ordered Hf0.5Zr0.5O2 (Pc), silicon-on-hafnium substitution neighboring an oxygen self-interstitial (Si_Hf–O_i), alloy with ordered site occupancy by PBE0 => metastable trap level E_t − E_v (2+/+) 1.67 eV, metastable trap level E_t − E_v (+/0) 1.60 eV
Ti3Fe2In (P4/mmm) by r²SCAN => Ti–Fe nearest-neighbor distance 2.56 angstrom, Ti–In nearest-neighbor distance 2.97 angstrom
tetragonal pentamolybdenum trisilicide (I4/mcm), dilute limit of Nb doping by r²SCAN (remark: it replaces Mo) => ΔH_soln (at solute saturation) 0.00 eV, ΔV on adding the solute 2.6 Å³ per solute atom
LaNiRhSnAs (P4/nmm) by r²SCAN => partial DOS of As 4s states at E_F per eV and As atom 0.026, partial DOS of As 4p states at E_F per eV and As atom 0.37
strontium chromium fluoride Sr5Cr3F19 (P1) by r2SCAN+U => electron mass parallel to the a-axis 0.91 m_e
Mg6Sn2Si (Immm) by r²SCAN => calculated SOC-corrected minimum direct gap 0.42 eV
Li4MnF7 (P-1) by r2SCAN+U => calculated band-gap energy 1.99 eV
strontium calcium bismuth nitride Sr2CaBiN (P4/mmm), temp. 300 K by r2SCAN+rVV10 => force from third-order IFCs as % of that from second-order IFCs at classical thermal displacements 16, Γ_4ph as a percentage of Γ_total for heat-carrying phonons 13, percentage contribution of tunneling to thermal conductivity 4
Mn2CuAl3 intermetallic (Cmmm) by r²SCAN => ħω_p 2.84 eV, root-mean-square Fermi velocity 3.72 ×10⁵ m/s, ρ·λ 23.5 ×10⁻¹⁶ Ω m², min. plasma freq. 2.14 eV, largest intraband plasma frequency 3.65 eV, resistivity–mean free path product along the best axis 14.2 ×10⁻¹⁶ Ω m²
MgNi (P63/mmc) by r²SCAN => principal EFG component V_zz at the Ni site -3.39 ×10²¹ V/m², electric field gradient asymmetry η at the nickel nucleus 0.43, Ni quadrupolar coupling magnitude 13.3 MHz, position of the highest-frequency peak in the nickel NQR spectrum 6.84 MHz
SrZn6Ga2 intermetallic (P4/mmm) by r²SCAN => imaginary part of the interband dielectric function at 0.5 eV 32, imaginary part of the interband dielectric function at 0.75 eV 40, imaginary part of the interband dielectric function at 1 eV 36, imaginary part of the interband dielectric function at 1.25 eV 31, imaginary part of the interband dielectric function at 1.5 eV 29, imaginary part of the interband dielectric function at 2 eV 35
RuRh3Pt4 (C2/m) by r²SCAN => average interband ε₂ between 800 and 2500 nm 86
Cs2SiS3 (C2/m) by GGA-PBEsol => calculated band-gap energy 2.90 eV
ordered Zr0.5Ti0.5Te2 (P2/m) by r2SCAN+rVV10 => ħω_p 2.14 eV, root-mean-square Fermi velocity 3.87 ×10⁵ m/s, ρ·λ 45.1 ×10⁻¹⁶ Ω m², min. plasma freq. 1.58 eV, largest intraband plasma frequency 2.47 eV, resistivity–mean free path product along the best axis 33.6 ×10⁻¹⁶ Ω m²
Ba6As2PS (P21/c) by HSE => calculated band-gap energy 0.00 eV
CdIn2I2Cl2 (C2/m) by r2SCAN+rVV10 shifted to the HSE06 gap => n(0) 2.32, high-frequency dielectric constant 5.38, refractive index n (λ = 589 nm) 2.49, optical anisotropy Δn in the long-wavelength limit 0.119, refractive-index anisotropy at 589 nm 0.157, Abbe value 8.9
TiNbCu intermetallic (P21/m) by r²SCAN => principal EFG component V_zz at the Ti site 0.84 ×10²¹ V/m², electric field gradient asymmetry η at the titanium nucleus 0.47, Ti quadrupolar coupling magnitude 5.02 MHz, position of the highest-frequency peak in the titanium NQR spectrum 1.05 MHz, principal EFG component V_zz at the Nb site -8.94 ×10²¹ V/m², electric field gradient asymmetry η at the niobium nucleus 0.07
Ti5ZnBi2 intermetallic (I4/mcm) by r²SCAN => incompressibility 102 GPa
tantalum cobalt arsenide TaCoAs (Pnma) by r²SCAN => Co quadrupolar coupling magnitude 16.7 MHz, position of the highest-frequency peak in the cobalt NQR spectrum 3.56 MHz, principal EFG component V_zz at the As site 3.15 ×10²¹ V/m², electric field gradient asymmetry η at the arsenic nucleus 0.20, As quadrupolar coupling magnitude 23.7 MHz, position of the highest-frequency peak in the arsenic NQR spectrum 11.9 MHz
CsNaAuBi intermetallic (Ama2) by r²SCAN => softest optical mode frequency at q = 0 (negative if unstable) 23.37 1/cm
ordered Ba0.5Sr0.5MgBi2 (I4mm) by r2SCAN+rVV10 => unscreened free-electron (Drude) plasma energy 3.80 eV, smallest eigenvalue of the unscreened plasma frequency tensor 0.26 eV, energy of the lowest-lying plasmon 1.68 eV, width of the transparent region above the plasmon frequency 0.00 eV, solar absorptivity of the opaque material 53 %, daylight transmission at 10 nm thickness 51 %
Cs5As3O10 (C2/c) by DD-r2SCANH with spin-orbit coupling => calculated band-gap energy 7.57 eV
Y2WCrSi2C (Cm) by r²SCAN => modulus of rigidity (G) 84.9 GPa, elastic modulus 210 GPa, transverse contraction ratio 0.24, crystal density 6.79 g/cm^3, bulk modulus under hydrostatic loading 133 GPa, universal anisotropy index (5G_V/G_R + K_V/K_R − 6) 0.41
La2GeTe (R-3m) by r2SCAN+rVV10 => ε_1 at 633 nm 6.1, imaginary part of the relative permittivity at 633 nm 7.0
strontium silver fluoride SrAgF4 (I41/a) by r²SCAN => energy above the convex hull 85 meV per atom, cohesive energy (E_coh) 4.08 eV/atom, crystal density 5.04 g/cm^3
La2YAg6 (P6/mmm) by r²SCAN => principal EFG component V_zz at the La site 9.41 ×10²¹ V/m², electric field gradient asymmetry η at the lanthanum nucleus 0.00, La quadrupolar coupling magnitude 46.9 MHz, position of the highest-frequency peak in the lanthanum NQR spectrum 10.0 MHz, principal EFG component V_zz at the Y site -0.90 ×10²¹ V/m², electric field gradient asymmetry η at the yttrium nucleus 0.00
Ta3WCo8 (R3m), no spin by r²SCAN => V/N 12.2 Å³/atom
Eu4OBr6 (P63mc) by r2SCAN+rVV10 => specific heat at constant volume at 298 K 0.240 J/(g K)
Y2Pd3Ga4Al intermetallic (P-4m2) by r²SCAN => principal EFG component V_zz at the Y site 4.81 ×10²¹ V/m², electric field gradient asymmetry η at the yttrium nucleus 0.03, principal EFG component V_zz at the Al site -0.75 ×10²¹ V/m², electric field gradient asymmetry η at the aluminum nucleus 0.00, Al quadrupolar coupling magnitude 2.66 MHz, position of the highest-frequency peak in the aluminum NQR spectrum 0.797 MHz
Ta4Mo2Fe7 intermetallic (R-3m) by r²SCAN => incompressibility 197 GPa
Ag2HgGeS4 (I-42m), self-trapped electron by r²SCAN (remark: no self-trapped carrier was found) => polaron stabilization energy 0.00 eV
ordered La3SiTe1.5S0.5 (C2/m) by r2SCAN+rVV10 => g(E_F) 0.39 per eV per atom